LDA gives R-12 [Fdd2, No. 43] (external pressure of 6 GPa) (remark: doubtful: it relaxed to a cell whose proportions differ from the given one's by over 8%) an atomic volume of 13.5 Å³ per atom.
r2SCAN gives Au8In3Sn [Cm, No. 8] an atomic volume of 21.6 Å³ per atom.
r2SCAN gives GdTmAg2O4 [P-3m1, No. 164] an atomic volume of 16.4 Å³ per atom.
r²SCAN+U gives La9Ni5O19 [Fmm2, No. 42] an atomic volume of 14.3 Å³ per atom.